CaMgAgLa (F-43m, cubic)
functional: SOGGA
unit-cell volume (16 atoms): 434.2 Å³

Rb$_2$AuTl (Fm-3m, cubic)
functional: DFT-PBEsol
unit-cell volume: 578.2 Å³
number of atoms in the cell: 16
volume per atom: 36.14 Å³

BaHfV2O8 (P-3m1)
functional: DFT-PBEsol
unit-cell volume: 195.6 Å³
number of atoms in the cell: 12
volume per atom: 16.30 Å³

barium aluminum tantalate (Fm-3m, cubic)
functional: revPBE
unit-cell volume: 527.6 Å³
number of atoms in the cell: 40
volume per atom: 13.19 Å³

Sr$_2$FePuO$_6$ (P2$_1$/c, monoclinic)
functional: r2SCAN+U
unit-cell volume: 271.8 Å³
number of atoms in the cell: 20
volume per atom: 13.59 Å³

Na4CrSe2Br3 (R-3m)
functional: r2SCAN+rVV10
unit-cell volume (hexagonal axes, Z = 6): 1376 Å³
volume per atom: 22.93 Å³

Li$_2$MnBr$_6$ (R-3, rhombohedral)
functional: r2SCAN+U+rVV10
unit-cell volume (hexagonal axes): 662.3 Å³
number of formula units Z: 3

BaHo$_2$ZnO$_5$ (Pnma, orthorhombic)
functional: PBE0
unit-cell volume: 490.3 Å³
number of formula units Z: 4